Formula; Symmetry; Functional; Net magnetic moment [μB/formula unit]
Na2InCrS4; P2/m; r²SCAN; 0.00